Within r2SCAN with HSE06 band edges, Zn on InP(110) (remark: this method failed a lab check: a barrier's change between two contacts on one III–V crystal; this method failed a lab check: a barrier's change between two nitrides or other such compounds on Si or Ge) is found to have an electron Schottky barrier of 0.33 eV and a hole Schottky barrier of 1.01 eV.
Within r2SCAN+rVV10 with HSE06 band edges, a cubic VN(100) contact on cubic CrN(100) (remark: this method failed a lab check: a barrier's change between two metals on one substrate) is found to have an electron Schottky barrier of 0.38 eV and a hole Schottky barrier of 1.24 eV.
HfOs/GaN(10-10) was studied in r2SCAN with HSE06 band edges (remark: this method failed its lab check), where its electron Schottky barrier equals 0.60 eV and its hole Schottky barrier equals 2.56 eV.
a hexagonal Ti(10-11) contact on B1 LiF(100) was studied in r2SCAN+rVV10 with HSE06 band edges (remark: this method failed a lab check: a barrier's change between two metals on one substrate), where its electron Schottky barrier equals 4.45 eV and its hole Schottky barrier equals 7.40 eV.
GaN covered by amorphous Al<sub>0.9</sub>La<sub>0.1</sub>O<sub>1.5</sub> was studied in r2SCAN with hybrid band edges (remark: a learned potential made the glass; this method failed a lab check: barrier for electrons), where its electron tunneling barrier equals 2.565 eV.
Within r2SCAN with HSE06 band edges, C49-TiSi2 on ZnTe(001) (remark: this method failed a lab check: a barrier's change between two contacts on one III–V crystal; this method failed a lab check: a barrier's change between two nitrides or other such compounds on Si or Ge) is found to have an electron Schottky barrier of 1.08 eV and a hole Schottky barrier of 0.88 eV.
an antifluorite Rh<sub>2</sub>P(100) contact on cubic GaSb(100) was studied in r2SCAN+rVV10 with HSE06 band edges (remark: this method failed a lab check: a barrier's change between two metals on one substrate), where its electron Schottky barrier equals 0.44 eV and its hole Schottky barrier equals 0.17 eV.
Within HSE06, interfacial bismuth impurity on silicon lattice sites, MoSi<sub>2</sub>(110) on Si(001) (incorporated dose: 1.12x10^14 at/cm2) (remark: a nearly equal site gives another shift; an idealized interface; the same calculation in r2SCAN failed its lab check) is found to have an electron Schottky barrier height of 0.75 eV and a p-type Schottky barrier height of 0.40 eV.
Within r2SCAN with hybrid band edges, 1L-MoS<sub>2</sub> covered by amorphous Si<sub>0.7</sub>Mg<sub>0.3</sub>O<sub>1.03</sub>N<sub>0.44</sub> (remark: a learned potential made the glass; this method failed its lab check) is found to have an electron tunneling barrier of 2.548 eV and a hole tunneling barrier of 1.61 eV.
Within r2SCAN+rVV10 with HSE06 band edges, a tetragonal Mo<sub>2</sub>N(001) contact on hexagonal BN(0001) (remark: this method failed a lab check: a barrier's change between two metals on one substrate) is found to have an electron Schottky barrier of 1.63 eV and a hole Schottky barrier of 3.89 eV.
Within r2SCAN with HSE06 band edges, PdSn/diamond(110) (remark: this method failed its lab check) is found to have an electron Schottky barrier of 4.03 eV and a hole Schottky barrier of 1.27 eV.
Within r2SCAN+rVV10 with HSE06 band edges, Pmn21 WTe2(001) on I4122 CdAs2(100) (remark: this method failed a lab check: a barrier's change between two metals on one substrate) is found to have an electron Schottky barrier of 0.85 eV and a hole Schottky barrier of 0.06 eV.
Within r2SCAN with HSE06 band edges, NiSi<sub>2</sub>/InGaAs<sub>2</sub>(001) (remark: this method failed a lab check: a barrier's change between two contacts on one III–V crystal; this method failed a lab check: a barrier's change between two nitrides or other such compounds on Si or Ge) is found to have an electron Schottky barrier of -0.02 eV and a hole Schottky barrier of 0.54 eV.
Within r2SCAN+rVV10 with HSE06 band edges, P-6m2 WC(10-10) on P63/mmc InSe(0001) (remark: this method failed a lab check: a barrier's change between two metals on one substrate) is found to have an electron Schottky barrier of 0.712 eV and a hole Schottky barrier of 0.410 eV.
Cd/AlGaN<sub>2</sub>(10-10) was studied in r2SCAN with HSE06 band edges (remark: this method failed its lab check), where its electron Schottky barrier equals 1.90 eV and its hole Schottky barrier equals 2.28 eV.
Within r2SCAN with HSE06 band edges, Nb<sub>3</sub>Ir/InAlAs<sub>2</sub>(001) (remark: this method failed its lab check) is found to have an electron Schottky barrier of 0.51 eV and a hole Schottky barrier of 0.85 eV.
a cubic ScS(100) contact on hexagonal MoTe<sub>2</sub>(0001) was studied in r2SCAN+rVV10 with HSE06 band edges (remark: this method failed a lab check: a barrier's change between two metals on one substrate), where its electron Schottky barrier equals 0.24 eV and its hole Schottky barrier equals 0.97 eV.
Within r2SCAN+rVV10 with HSE06 band edges, a Co(0001) coating on rock salt-type MgO(001) is found to have an electron Schottky barrier of 3.46 eV.
Within r2SCAN with HSE06 band edges, TiNi<sub>2</sub>Ga/Si(111) (remark: this method failed its lab check) is found to have an electron Schottky barrier of 0.44 eV and a hole Schottky barrier of 0.68 eV.
Within r2SCAN with HSE06 band edges, Er<sub>3</sub>Si<sub>5</sub>/InAlP<sub>2</sub>(110) (remark: this method failed a lab check: a barrier's change between two contacts on one III–V crystal; this method failed a lab check: a barrier's change between two nitrides or other such compounds on Si or Ge; 4f levels left out) is found to have an electron Schottky barrier of 1.08 eV and a hole Schottky barrier of 1.16 eV.
Within r2SCAN with HSE06 band edges, Zr on ZnS(110) (remark: this method failed a lab check: a barrier's change between two contacts on one III–V crystal; this method failed a lab check: a barrier's change between two nitrides or other such compounds on Si or Ge) is found to have an electron Schottky barrier of 0.87 eV and a hole Schottky barrier of 2.49 eV.
Within r2SCAN+rVV10 with HSE06 band edges, a monoclinic Ta<sub>2</sub>Se<sub>3</sub>(10-1) contact on rhombohedral InSe(0001) (remark: this method failed a lab check: a barrier's change between two metals on one substrate) is found to have an electron Schottky barrier of 0.00 eV and a hole Schottky barrier of 1.12 eV.
a hexagonal Ti(0001) contact on cubic CuI(111)A, lattice match 2 was studied in r2SCAN+rVV10 with HSE06 band edges (remark: this method failed a lab check: a barrier's change between two metals on one substrate), where its electron Schottky barrier equals 0.648 eV and its hole Schottky barrier equals 1.91 eV.
Within r2SCAN+rVV10 with HSE06 band edges, a cubic ScB<sub>12</sub>(100) contact on orthorhombic ZnGeN<sub>2</sub>(010) (remark: this method failed a lab check: a barrier's change between two metals on one substrate) is found to have an electron Schottky barrier of 0.78 eV and a hole Schottky barrier of 2.48 eV.